DFT results

With PBEsol+DMFT, we obtain for Li2CdCoN2 (space group Cm) an electronic heat capacity coefficient γ of 11.502 mJ/(mol K²).

With r²SCAN, we obtain for Al$_{2}$Ga (space group No. 70) an energy above hull of 92 meV/atom, a cohesive energy of 3.25 eV/atom, a states at Fermi level of 0.35 per eV per atom, an unenhanced Sommerfeld coefficient of 2.46 mJ/(mol K²) and a density of 4.14 g/cm³.

Calculations on La2PN (space group P2/c) with r²SCAN yield an isochoric heat capacity (50 K) of 26.8 J/(mol K), an isochoric heat capacity (100 K) of 56.4 J/(mol K), an isochoric heat capacity (200 K) of 82.4 J/(mol K), an isochoric heat capacity (298 K) of 91.2 J/(mol K), an isochoric heat capacity (600 K) of 97.6 J/(mol K) and an isochoric heat capacity (1000 K) of 98.8 J/(mol K).

Calculations on MgPdPt2O6 (space group Cmmm) with r²SCAN yield a vibrational entropy (50 K) of 9 J/(mol K), a vibrational entropy (100 K) of 37 J/(mol K), a vibrational entropy (200 K) of 105 J/(mol K), a vibrational entropy (298 K) of 168 J/(mol K), a vibrational entropy (600 K) of 313 J/(mol K) and a vibrational entropy (1000 K) of 433 J/(mol K).

Calculations on In$_{4}$Eu (space group No. 12) with r²SCAN yield an energy above hull of 0.0 meV/atom, a cohesive energy of 2.76 eV/atom, a states at Fermi level of 0.37 per eV per atom, an unenhanced Sommerfeld coefficient of 4.40 mJ/(mol K²) and a density of 7.30 g/cm³.

With r²SCAN, we obtain for Ni6RuCu (space group P4/mmm) an energy above hull of 61 meV/atom, a cohesive energy of 4.70 eV/atom, a states at Fermi level of 0.81 per eV per atom, an unenhanced Sommerfeld coefficient of 15.36 mJ/(mol K²) and a density of 9.62 g/cm³.

Calculations on MnCuAg$_{2}$Cl$_{6}$ (space group No. 146) with r2SCAN+U+rVV10 yield an energy above hull of 72 meV/atom, a states at Fermi level of 0.53 per eV per atom, an unenhanced Sommerfeld coefficient of 12.5 mJ/(mol K²) and a density of 4.16 g/cm³.

With PET-OMAD-S (machine-learned potential), we obtain for Cu3Au-type Ir$_{3}$Ti a mean linear thermal expansion coefficient at 300 K of 7.900 10⁻⁶/K, a mean Grüneisen parameter at 300 K of 2.509, a heat capacity at constant pressure at 300 K of 96.20 J/(mol K) and an entropy at 298.15 K of 132.08 J/(mol K).

Calculations on NbYGe (space group No. 129) with r2SCAN, harmonic, at constant volume yield a harmonic heat capacity at 298 K by r2SCAN of 70.5 J/(mol K).

Calculations on Zn$_{4}$Pt$_{3}$RhSr$_{2}$ (space group No. 115) with r²SCAN yield an energy above hull of 22 meV/atom, a cohesive energy of 3.88 eV/atom, a states at Fermi level of 0.29 per eV per atom, an unenhanced Sommerfeld coefficient of 6.9 mJ/(mol K²), a density of 9.69 g/cm³ and a formation energy with spin-orbit coupling of -0.660 eV/atom.

With r²SCAN, we obtain for Hf$_{4}$SiAs (space group No. 124) an energy above hull of 14 meV/atom, a cohesive energy of 6.33 eV/atom, a states at Fermi level of 0.33 per eV per atom, an unenhanced Sommerfeld coefficient of 4.74 mJ/(mol K²), a density of 12.07 g/cm³ and a formation energy with spin-orbit coupling of -0.834 eV/atom.

With r²SCAN, we obtain for SnRu$_{4}$Sc$_{5}$ (space group No. 123) an energy above hull of 16 meV/atom, a cohesive energy of 5.48 eV/atom, a states at Fermi level of 0.44 per eV per atom, an unenhanced Sommerfeld coefficient of 10.4 mJ/(mol K²), a density of 7.10 g/cm³ and a formation energy with spin-orbit coupling of -0.619 eV/atom.